DFT results

When ReZn6 (Fm-3m, no. 225) is calculated with PBEsol with the coupling to phonons, the Sommerfeld constant γ is 3.02 mJ/(mol K²).
When Na2CsScF6 (I4/m, no. 87) is calculated with DFT (PBEsol) (remark: doubtful), the hole effective mass mh* harmonically averaged over directions is 2.720 m₀.